First-principles data

orthorhombic La2Au3In [Fmmm, no. 69] by DFT (r2SCAN) -> permittivity at 633 nm (ε1) -6.0, permittivity at 633 nm (ε2) 13
RbAcPd6O8 [Pm-3] by DFT (r2SCAN) -> permittivity at 633 nm (ε1) 2.1, permittivity at 633 nm (ε2) 7.5
tetragonal Pd9Zn2Bi [P4/mmm, no. 123] by DFT (r2SCAN) -> permittivity at 633 nm (ε1) -9.1, permittivity at 633 nm (ε2) 27
rhombohedral CaMg2Au4Ga [R-3m, no. 166] by DFT (r2SCAN) -> permittivity at 633 nm (ε1) -11, permittivity at 633 nm (ε2) 22